Computed values

We ran r2SCAN+U on NiMnAl2O6 (R3) and found that its unit cell volume (hexagonal axes, Z = 3) is 269.7 Å³.

We ran r2SCAN+D3(BJ)-ATM on YPd2Zn4 (P42/mnm) and found that its unit cell volume (Z = 2) is 229.7 Å³.

We ran PBE+U on Sr4Fe6WO16 (Fmm2) and found that its unit cell volume (108 atoms) is 2036 Å³.

When LiRhSSe (R3m) is calculated with LDA, the unit cell volume (hexagonal axes) is 204.2 Å³ and the number of formula units Z is 3.

We ran PBEsol on CaCoNiP2 (I-4m2) and found that its unit cell volume is 137.8 Å³, its number of atoms in the cell is 10 and its volume per atom is 13.78 Å³.

When K2TlFeO4 (I-4) is calculated with HSE06 (remark: not the ground state), the unit cell volume (16 atoms) is 283.1 Å³.

We ran rSCAN on Li2GaAlO4 (C2/m) and found that its unit cell volume is 134.1 Å³, its number of formula units Z is 2 and its volume per atom is 8.380 Å³.

When SrYMgFeO6 (Pc) is calculated with r2SCAN, the unit cell volume (20 atoms) is 222.2 Å³.

When In6ReO12 (R-3) is calculated with r2SCAN, the unit cell volume (hexagonal axes) is 701.7 Å³, the number of formula units Z is 3 and the volume per atom is 12.31 Å³.

We ran PET-MAD-S 1.6 (machine-learned potential) on Mo4AlSi3Ge4 (Imm2) and found that its unit cell volume (Z = 2) is 342.7 Å³.

When In2GaN2As (P3m1) is calculated with vdW-DF-C09, the unit cell volume (6 atoms) is 108.6 Å³.

When CaMg(BO3)F (Pnma) is calculated with r2SCAN, the unit cell volume (28 atoms) is 312.5 Å³ and the volume per atom is 11.16 Å³.